rutile-type OsO2 / PET-OMAD-S (machine-learned potential) / volume of the conventional unit cell (6 atoms): 63.08 Å³ / volume per atom: 10.51 Å³
PdCuZn4 [C2/m] / r²SCAN+D3(BJ)-ATM / volume of the conventional unit cell: 160.0 Å³ / number of formula units Z: 2 / volume per atom: 13.34 Å³
BaZn2Ni [R3m] / LDA / volume of the conventional unit cell (hexagonal axes): 241.9 Å³ / number of formula units Z: 3 / volume per atom: 20.16 Å³
Ti3HfCN3 [R3m] / GFN1-xTB (tight binding) / volume of the conventional unit cell (hexagonal axes, Z = 3): 234.8 Å³
GeSiN2O [P2_1] / PET-OMAD-S (machine-learned potential) / volume of the conventional unit cell: 128.8 Å³ / number of atoms in the cell: 10 / volume per atom: 12.88 Å³
VWIrAu [Pmmm] / PET-OMat-S (machine-learned potential) / volume of the conventional unit cell (4 atoms): 60.41 Å³ / volume per atom: 15.10 Å³
TlHg3Cd3GeAs3Se12 [R3] / r²SCAN+rVV10 / volume of the conventional unit cell (hexagonal axes, Z = 3): 1973 Å³
TeO2 [P2_12_12_1] / rev-vdW-DF2 / volume of the conventional unit cell: 181.8 Å³ / number of formula units Z: 4
lonsdaleite (C) [P6_3/mmc] / mBEEF / volume of the conventional unit cell (4 atoms): 22.50 Å³
V3Mo2Cr4 [P-3m1] / PET-OMat-S (machine-learned potential) / volume of the conventional unit cell (Z = 1): 117.6 Å³
Zr2CoAl8 [P4/mmm] / r2SCAN / volume of the conventional unit cell (11 atoms): 179.9 Å³
In3Al2PAs4 [R3m] / r2SCAN / volume of the conventional unit cell (hexagonal axes, 30 atoms): 768.8 Å³
GaAl2AsSb2 [P3m1] / PET-MAD-S 1.6 (machine-learned potential) / volume of the conventional unit cell (Z = 1): 162.3 Å³
NbTaAl2 [Cmmm] / SevenNet-0 (machine-learned potential) / volume of the conventional unit cell (8 atoms): 133.6 Å³
HfNb3CN3 [Pm-3m] / r2SCAN / volume of the conventional unit cell: 88.35 Å³ / number of formula units Z: 1
CuO [P4_2/mmc] / PBE / volume of the conventional unit cell: 44.72 Å³ / number of formula units Z: 2